tetragonal AgPt2Ni (P4/mmm, #123) was studied in r2SCAN meta-GGA, where its atomic volume equals 14.7 Å³/atom.